Simulation summary

formula  symmetry  method  result
Ga2ZrBr4Cl2  C2/m  r2SCAN+rVV10  cell volume 541.4 Å³; number of formula units Z 2; volume per atom 30.08 Å³
BiSb  P2/m  DFT (LDA)  cell volume 386.4 Å³; number of atoms in the cell 12; volume per atom 32.20 Å³
LaCuO3  C2/m  r2SCAN+U  cell volume (Z = 4) 281.2 Å³
InMoO  P-42_1m  DFT (r2SCAN)  cell volume (Z = 24) 1261 Å³